When Hg5Se2Te3 (space group R-3m) is calculated with PBE, the volume of the unit cell (hexagonal axes, 30 atoms) is 822.4 Å³. When RbH3Cu2S2O10 (space group C2/m) is calculated with PBEsol (remark: not the ground state), the cell volume is 395.1 Å³, the number of atoms in the cell is 36 and the volume per atom is 10.98 Å³. We ran BEEF-vdW on CaBiSeS (space group R3m) and found that its unit cell volume (hexagonal axes, Z = 3) is 330.1 Å³ and its volume per atom is 27.51 Å³. When AgScCaSrTe4 (space group P2/m, #10) is calculated with PET-OMAD-S (machine-learned potential), the cell volume is 234.1 Å³ and the number of formula units Z is 1. We ran PBE+U on monoclinic WO2 and found that its unit-cell volume (12 atoms) is 145.7 Å³. When PbSi3CGe3 (space group Pmm2, #25) is calculated with vdW-DF3-opt2, the unit cell volume (8 atoms) is 164.2 Å³. When AcBr3 (space group P63/m) is calculated with r2SCAN+rVV10, the cell volume (Z = 2) is 266.2 Å³. We ran r2SCAN on La8RhGa2 (space group C2/m) and found that its cell volume is 663.7 Å³ and its number of atoms in the cell is 22. When Sr3Ba2O5 (space group C2/m, #12) is calculated with r2SCAN, the conventional cell volume is 375.8 Å³, the number of formula units Z is 2 and the volume per atom is 18.79 Å³. We ran HSE06 on Sn2NiSrGe (space group I4mm, #107) and found that its conventional cell volume is 224.7 Å³, its number of atoms in the cell is 10 and its volume per atom is 22.47 Å³. We ran optB86b-vdW on Pd2SeI2 (space group I41/amd) and found that its unit cell volume (20 atoms) is 688.2 Å³ and its volume per atom is 34.41 Å³. We ran r2SCAN+rVV10 on rhombohedral C60 polymer (C) and found that its cell volume (hexagonal axes) is 1777 Å³ and its number of atoms in the cell is 180.